Computed values

Compound	Symmetry	Method	Result
Co3NiB4	Pm	r2SCAN meta-GGA	interband ε2 (0.5 eV) 10; interband ε2 (0.75 eV) 21; interband ε2 (1 eV) 36; interband ε2 (1.25 eV) 42; interband ε2 (1.5 eV) 35; interband ε2 (2 eV) 26
Rh-Pd-Zn-Ga compound RhPdZnGa	#99	r2SCAN meta-GGA	interband ε2 (3 eV) 9.4; interband ε2 (5 eV) 5.4
Ta-V-Ru compound Ta$_2$VRu	#225	r2SCAN meta-GGA	interband ε2 (0.5 eV) 48; interband ε2 (0.75 eV) 45; interband ε2 (1 eV) 46; interband ε2 (1.25 eV) 35; interband ε2 (1.5 eV) 37; interband ε2 (2 eV) 31
Th$_5$GeSe$_4$	#71	r2SCAN+rVV10	interband ε2 (0.5 eV) 58; interband ε2 (0.75 eV) 48; interband ε2 (1 eV) 25; interband ε2 (1.25 eV) 13; interband ε2 (1.5 eV) 8.3; interband ε2 (2 eV) 5.5
Ta-Nb-Sn compound Ta$_4$Nb$_3$Sn	#123	r2SCAN meta-GGA	interband ε2 (0.5 eV) 67; interband ε2 (0.75 eV) 48; interband ε2 (1 eV) 41; interband ε2 (1.25 eV) 41; interband ε2 (1.5 eV) 36; interband ε2 (2 eV) 23
Ba-Pd-Au-Sn compound BaPdAuSn$_2$	#129	r2SCAN meta-GGA	interband ε2 (3 eV) 5.6; interband ε2 (5 eV) 6.5
Sr-Mg-Sn compound SrMgSn$_2$	#123	r2SCAN meta-GGA	interband ε2 (3 eV) 8.6; interband ε2 (5 eV) 4.9
barium aluminum germanide Ba$_3$Al$_2$Ge$_4$	#12	r2SCAN meta-GGA	interband ε2 (3 eV) 12; interband ε2 (5 eV) 7.1